First-principles data

compound	symmetry	system	method	remark	result
Rh2CuAl	Fm-3m	-	DFT (r2SCAN)	-	volume per atom 13.0 A^3/atom
tetragonal Ni8Sn	I4/mmm	-	r2SCAN+rVV10	-	magnetization M 0.45 μB per atom
triclinic C6H5BKN3	P-1	-	r2SCAN+rVV10	-	electron effective mass at 14° from c* 6.6 mₑ; conduction-band effective mass at 18° from [110] 12 mₑ; conduction-band effective mass at 16° from [1−10] 21 mₑ
trigonal ZrSeS	P3m1	-	r2SCAN+rVV10	-	lattice parameter a 3.731 Å; lattice constant c 6.029 Å
MgZn2S3	Cmc21	-	DFT (r2SCAN)	-	Zn quadrupolar coupling magnitude 0.273 MHz; frequency of the uppermost Zn NQR line 0.080 MHz
triclinic C18H20MnN4O8	P-1	-	r2SCAN + SOC	-	magneto-crystalline anisotropy energy density K_MCA 0.010 MJ/m³; E_MAE 0.030 meV per magnetic atom; magnetic polarization J (spin only) 0.13 T
cotunnite-type CaH2	Pnma	Fe on Ca's site	r2SCAN with HSE06 band edges	further charges may be stable	number of unpaired electrons in the +4 charge state 0.00; number of unpaired electrons in the +2 charge state 0.00; number of unpaired electrons in the +1 charge state 1; number of unpaired electrons in the -1 charge state 3
monoclinic CdS2O7	P2_1/c	-	DFT (r2SCAN)	-	electron effective mass at 4° from c* 0.64 mₑ; electron effective mass perpendicular to that direction 0.69 mₑ
monoclinic Cs3Pb2CuF9	C2/m	-	r2SCAN+U	-	magnitude of the Cu spin magnetic moment with spin-orbit coupling 0.79 Bohr magnetons
tetragonal Sc2Cr3Si4	P4_12_12	-	DFT (r2SCAN)	-	volume dependence of the magnetic moment, ∂ln m/∂ln V 3.71; K 108 GPa
rhombohedral HfTiSnS6	R-3	ordering with R-3 symmetry, 100% of pairs unlike	r2SCAN+D3(BJ)	-	formation enthalpy -1.28 eV per atom
tetragonal La12Ru3In2	I4/mmm	-	DFT (r2SCAN)	-	unscreened intraband plasma energy 2.15 eV; minimum unscreened plasma energy over polarizations 1.97 eV; first (lowest) plasmon energy 10.46 eV; quasi-static Q_LSPR (−ε1/ε2) at 633 nm 0.26; solar absorptance αs (opaque) 38 %; visible light transmittance of a 10 nm film 22 %
SrMg2AsP	P-3m1	2 + 2 superlattice	PET-MAD-S 1.6 (machine-learned potential)	-	volume per atom 24.1 A^3/atom
hexagonal BaPd3Zn2	P6/mmm	-	DFT (r2SCAN)	-	elastic tensor component C11 150 GPa; elastic tensor component C12 58.8 GPa; elastic tensor component C13 71.4 GPa; elastic tensor component C33 180 GPa; elastic tensor component C44 42.5 GPa
interface between ZrSi2 and Si (001), with segregated Er	-	-	r2SCAN with HSE06 band edges	this method failed its lab check; 4f levels left out	n-type SBH 0.36 eV; p-type SBH 0.76 eV
CaPd2F8	C2/m	-	DFT (r2SCAN)	-	shear modulus of elasticity 18.5 GPa; Young's modulus 49.0 GPa; transverse contraction ratio 0.33; crystallographic density Dx 4.29 g/cc; K 41.3 GPa; universal anisotropy factor AU 4.5
MnCr2Se4	Fd-3m	-	r2SCAN and HSE06	-	wavenumber ν̃ of the most intense IR line 258 cm-1; infrared intensity IIR of the strongest IR-active phonon 864 km/mol; total IR intensity 1073 km/mol; wavenumber of the highest-lying longitudinal polar phonon 288 cm-1
monoclinic C18H12CoN2S2	P2_1/c	-	r2SCAN+rVV10	-	avg. Bader charge (N) -1.33 e; avg. Bader charge (H) 0.06 e; avg. Bader charge (Co) 1.10 e; avg. Bader charge (C) 0.08 e; avg. Bader charge (S) -0.34 e
tetragonal LiTe2	I4/mmm	-	vdW-DF3-opt2	-	formation enthalpy -0.41 eV per atom
rhombohedral KZn4P3	R-3m	Zn vacancy (VZn), Wyckoff 6c, x = 0, y = 0, z = 0.2, in the chemical potential limit that most favors the defect	r2SCAN with HSE06 band edges	-	midgap formation energy 0.19 eV
monoclinic (N3S4)(NO3)	P2_1/c	(10-2) slab	r2SCAN+rVV10	-	specific surface energy 0.13 J m-2
tetragonal CrTaNbO6	P4_2nm	-	r2SCAN+U	-	electron effective mass m* 1.90 mₑ
CsKNaAlH2F4	I-4m2	-	hybrid DFT (HSE06)	-	computed bandgap 6.98 eV
C17H17ClN2O3	P-1	O vacancy, site 2i at 0.36 0.1 0.65	r2SCAN+rVV10 with HSE06 band edges	Its formation energy is below zero at every Fermi level, so either the crystal takes up this defect in bulk, or a competing phase that would limit it isn't listed	(0/−) defect level above the top of the valence band 2.90 eV; (0/−) defect level below the bottom of the conduction band 0.58 eV; (−/2−) defect level above the top of the valence band 3.45 eV; (−/2−) defect level below the bottom of the conduction band 0.03 eV
monoclinic Sr3Ir2Ge4	C2/m	Ir-193 Moessbauer spectrometry	DFT (r2SCAN)	-	iridium isomer shift referenced to metallic iridium 0.71 mm/s
MgCd2ZnO4	Imma	holes	r2SCAN + SOC	The undoped crystal's own electrons and holes change the coefficient by 10 μV/K or more up to 10¹⁸ per cm³ at 900 K, and the second set's often at heavier doping and lower temperature too. Those values hang on the gap, and on giving electrons and holes the same relaxation time. r2SCAN usually makes a gap too narrow. HSE06 gives these bands a gap of 1.92 eV	900 K Seebeck coefficient when doped to 1e+18 carriers per cubic centimeter 570 uV/K; 900 K Seebeck coefficient when doped to 1e+19 carriers per cubic centimeter 629 uV/K; 900 K Seebeck coefficient when doped to 1e+20 carriers per cubic centimeter 434 uV/K; 900 K Seebeck coefficient when doped to 1e+21 carriers per cubic centimeter 238 uV/K
La2YTaO7	Cmcm	-	DFT (r2SCAN)	-	E_coh with spin-orbit coupling 7.17 eV per atom
rhombohedral Mg3V2O8	R-3m	(0001) slab, 4.6 Å thick layer	hybrid DFT (HSE06)	-	average nearest-neighbor distance 1.732 Å; extent of the slab's atomic coordinates along the surface normal 3.602 Å; shortest interatomic distance 1.633 Å
trigonal Mg2CdO3	P-3m1	conduction electrons	r2SCAN + SOC	-	900 K Seebeck coefficient when doped to 1e+18 carriers per cubic centimeter -496 uV/K; 900 K Seebeck coefficient when doped to 1e+19 carriers per cubic centimeter -300 uV/K; 900 K Seebeck coefficient when doped to 1e+20 carriers per cubic centimeter -128 uV/K
monoclinic Sc4Cu3Au2	C2/m	-	DFT (r2SCAN)	-	imaginary dielectric function ε2 (interband only) at 3 eV 9.9; imaginary dielectric function ε2 (interband only) at 5 eV 8.0
triclinic CsLi2OsBr8	P-1	-	r2SCAN+rVV10	-	n(Cs 5p) per atom summed over filled states 6.0; band center ε_5p − E_VBM of occupied Cs states -6.61 eV; n(Os 5d) per atom summed over filled states 6.1; band center ε_5d − E_VBM of occupied Os states -3.58 eV; n(Br 4p) per atom summed over filled states 5.4; band center ε_4p − E_VBM of occupied Br states -1.64 eV
monoclinic Sr3Cr2TiO9	C2	-	r2SCAN+U	-	computed bandgap 0.71 eV